Computed values

At the r2SCAN meta-GGA level, MgCd2Se2Te (Imm2) shows a lowest optical phonon frequency at Γ (imaginary shown as negative) of 43.48 cm^-1, a mean phonon thermal conductivity κph at a temperature of 300 K of 5.172 W m-1 K-1 and a lattice thermal conductivity (κxx + κyy + κzz)/3 at 300 K with one isotope per element of 5.297 W m-1 K-1.
At the r²SCAN shifted to the HSE06 gap level, LiNpBe2H8 (P-3m1) shows a long-wavelength refractive index of 1.97, an ion-clamped dielectric constant of 3.88, a refractive index at 589 nm of 2.08, a Δn (long-wavelength limit) of 0.085, a Δn at 589 nm of 0.157 and a photon energy hν at the 1 per micron onset of direct absorption of 2.56 eV.
At the r²SCAN+U level, NbVO4 (P2/c) shows an elastic tensor component C46 of 20.5 GPa.
At the r2SCAN meta-GGA level, Y3Mg3PtCuZn (P-6) shows an elastic tensor component C11 of 92.3 GPa, an elastic tensor component C12 of 42.7 GPa, an elastic tensor component C13 of 60.1 GPa, an elastic tensor component C33 of 91.8 GPa and an elastic tensor component C44 of 43.2 GPa.